DFT results

compound; space group; case; functional; remark; result
tetradymite-type Bi₂Te₂Se; R3̄m; Bi vacancy (V_{Bi}); r2SCAN+rVV10 with HSE06 band edges; -; "(3−/+) CTL above the VBM 0.34 eV; (3−/+) CTL below the CBM 0.37 eV"
B-Nb₂O₅; C2/c; Nb vacancy (V_{Nb}); HSE06 hybrid DFT; further charges may be stable; "(2+/3+) CTL above the VBM 0.90 eV; (2+/3+) CTL below the CBM 3.20 eV; (0/2+) CTL above the VBM 1.51 eV; (0/2+) CTL below the CBM 2.59 eV; (−/0) CTL above the VBM 1.68 eV; (−/0) CTL below the CBM 2.42 eV"
BaGeTeO₆; P312; Te self-interstitial (Teᵢ); r2SCAN with HSE06 band edges; -; "(0/+) CTL above the VBM 3.27 eV; (0/+) CTL below the CBM 1.76 eV"
β-Si₃N₄; -; complex of an Al-on-Si substitution and a B-on-Si substitution (Al_{Si}–B_{Si}); PBE0; -; "(−/0) CTL above the VBM 1.42 eV; (2−/−) CTL above the VBM 2.14 eV"
C40 WSi₂; -; In-on-Si substitution (In_{Si}); HSE06 hybrid DFT; -; "(−/0) CTL above the VBM 0.00 eV; (−/0) CTL below the CBM 0.44 eV"
Ag₂BeSnS₄; I4̄; S vacancy (V_{S}); HSE06 hybrid DFT; -; "(0/2+) CTL above the VBM 0.42 eV; (0/2+) CTL below the CBM 1.65 eV"
hexagonal ZnS; -; Cl-on-S substitution (Cl_{S}); HSE06 hybrid DFT; further charges may be stable; "(−/+) CTL above the VBM 3.36 eV; (−/+) CTL below the CBM 0.08 eV"
Ag₂SnSe₂S; Cmc2₁; N-on-Se substitution (N_{Se}); DD-RSH-CAM; -; "(−/0) CTL above the VBM 0.67 eV; (−/0) CTL below the CBM 0.40 eV"